{"compound": "SrGe4Se4S", "space_group": "Immm", "method": "DFT-PBEsol", "cell volume (Z = 2) [Å³]": 455.1}
{"compound": "In2Te3", "space_group": "P2_1", "method": "r²SCAN+rVV10", "volume of the unit cell (Z = 4) [Å³]": 821.4}
{"compound": "Cd2Zn3S4Se", "space_group": "R3m", "method": "PET-OMAD-S (machine-learned potential)", "conventional cell volume (hexagonal axes) [Å³]": 659.3, "number of formula units Z": 3}
{"compound": "Zr2As", "space_group": "I4/mmm", "method": "DFT-r2SCAN", "conventional cell volume [Å³]": 236.7, "number of atoms in the cell": 12}